Crystal & Symmetry & Theory & Remark & Result \\
\hline
ZrSi$_2$C$_2$Sn & Imm2, orthorhombic & GGA-PBEsol & - & unit-cell volume 188.6 Å³; number of atoms in the cell 12; volume per atom 15.71 Å³ \\
Li$_2$MgZnAs$_2$ & I-42d, tetragonal & r2SCAN meta-GGA & - & volume of the conventional unit cell 440.9 Å³; number of atoms in the cell 24 \\
Rb$_2$SbNbO$_6$ & Fm-3m, cubic & rSCAN & - & unit cell volume 526.3 Å³; number of formula units Z 4; volume per atom 13.16 Å³ \\
Hf2Pd3Ag & P4mm & GGA-PBEsol & - & unit cell volume 101.1 Å³; number of formula units Z 1 \\
Ba$_2$SiTe$_4$ & P2$_1$/m, monoclinic & HSE06 hybrid DFT & - & volume of the unit cell 532.9 Å³; number of atoms in the cell 14 \\
Zr$_4$Ir$_7$Co & C2/m, monoclinic & GGA-PBEsol & - & cell volume (Z = 2) 386.7 Å³ \\
PbTm2S4 & Pnma, #62 & r2SCAN meta-GGA & - & cell volume (Z = 4) 666.1 Å³; volume per atom 23.79 Å³ \\
GeSn$_3$O$_8$ & Pmmm, orthorhombic & GGA-PBEsol & - & unit-cell volume (12 atoms) 126.0 Å³ \\
LuThBi & P4/nmm, tetragonal & r2SCAN+rVV10 & - & unit cell volume (6 atoms) 177.4 Å³; volume per atom 29.56 Å³ \\
BaZrO$_3$ & I4/mcm, tetragonal & PET-OMat-S+D3(BJ) (machine-learned potential) & - & cell volume V 298.5 Å³; number of atoms in the cell 20 \\
CuPbS$_3$ & P2$_1$/m, monoclinic & rev-vdW-DF2 & doubtful: the cell's symmetry or starting geometry may have kept it from a lower structure & volume of the unit cell (10 atoms) 244.9 Å³ \\
SiO$_2$ & I4$_1$/amd, tetragonal & DFT-LDA & - & cell volume V 102.6 Å³; number of atoms in the cell 12; volume per atom 8.551 Å³ \\
AgMg$_2$GaO$_4$ & I-42m, tetragonal & PET-OMAD-S (machine-learned potential) & - & cell volume 202.4 Å³; number of formula units Z 2; volume per atom 12.65 Å³ \\
ScCrB$_4$ & Cmmm, orthorhombic & OFR2 & - & cell volume V (24 atoms) 213.3 Å³ \\
Bi2O3 & P-4b2 & MACE-MPA-0 (machine-learned potential) & - & unit cell volume (20 atoms) 377.4 Å³; volume per atom 18.87 Å³ \\
Sr$_5$CaSnGeO$_2$ & Amm2, orthorhombic & MACE-MPA-0 (machine-learned potential) & - & unit cell volume 518.7 Å³; number of formula units Z 2 \\
PdAl & Pnma, orthorhombic & GGA-PBEsol & doubtful: it relaxed to a cell whose proportions differ from the given one's by over 8% & cell volume 116.7 Å³; number of atoms in the cell 8 \\
Ta4GeSi7 & C2 & GGA-PBEsol & - & unit-cell volume 349.4 Å³; number of formula units Z 2 \\
La3CuSnSe7 & P6_3, #173 & r2SCAN meta-GGA & - & unit cell volume (24 atoms) 640.6 Å³ \\
Pb2CdI6 & P-31m & r2SCAN+D3(BJ) & - & unit cell volume 369.7 Å³; number of atoms in the cell 9 \\
Hg$_2$Mg$_3$S$_3$Te$_2$ & R3m, rhombohedral & GGA-PBEsol & - & unit cell volume (hexagonal axes, 30 atoms) 819.3 Å³ \\
Cu$_2$HgGeSeS$_3$ & Cm, monoclinic & r2SCANh & - & cell volume 329.9 Å³; number of atoms in the cell 16 \\
LaRhP & P6$_3$/mmc, hexagonal & r2SCAN meta-GGA & - & volume of the conventional unit cell (6 atoms) 124.0 Å³; volume per atom 20.66 Å³ \\
BaCu$_2$HfSe$_4$ & I222, orthorhombic & GGA-PBEsol & - & cell volume (16 atoms) 408.8 Å³ \\